Simulation summary

r2SCAN+rVV10 run on C17H14BrMnN2O4S (P-1) finished: size of the S NMR quadrupolar coupling C_Q = 38.8 MHz, max. NQR freq. (S) = 21.3 MHz, V_zz at the Br nucleus = 32.3 ×10²¹ V/m², EFG asymmetry parameter η at the Br site = 0.07, size of the Br NMR quadrupolar coupling C_Q = 241 MHz, max. NQR freq. (Br) = 120 MHz
r²SCAN run on Cs3K2TcO6 (C2/m) finished: size of the Tc NMR quadrupolar coupling C_Q = 7.00 MHz, max. NQR freq. (Tc) = 1.16 MHz
r²SCAN run on CrMnPt6 (P-6m2) finished: size of the Mn NMR quadrupolar coupling C_Q = 5.36 MHz, max. NQR freq. (Mn) = 1.46 MHz
r²SCAN run on NbVC2 (R-3m) finished: size of the V NMR quadrupolar coupling C_Q = 0.936 MHz, max. NQR freq. (V) = 0.200 MHz, V_zz at the C nucleus = 0.09 ×10²¹ V/m², EFG asymmetry parameter η at the C site = 0.10
r²SCAN run on PdGaO2 (R-3m) finished: size of the O NMR quadrupolar coupling C_Q = 2.90 MHz, max. NQR freq. (O) = 0.870 MHz
r²SCAN run on PtInGa (Pnma) finished: size of the Ga NMR quadrupolar coupling C_Q = 9.26 MHz, max. NQR freq. (Ga) = 4.63 MHz
r²SCAN run on Zr2Be2Al (P4/mbm) finished: size of the Be NMR quadrupolar coupling C_Q = 0.389 MHz, max. NQR freq. (Be) = 0.218 MHz, V_zz at the Al nucleus = 0.86 ×10²¹ V/m², EFG asymmetry parameter η at the Al site = 0.00, size of the Al NMR quadrupolar coupling C_Q = 3.04 MHz, max. NQR freq. (Al) = 0.913 MHz
r2SCAN+rVV10 run on C23H38N2O (C2) finished: size of the N NMR quadrupolar coupling C_Q = 5.13 MHz, max. NQR freq. (N) = 3.91 MHz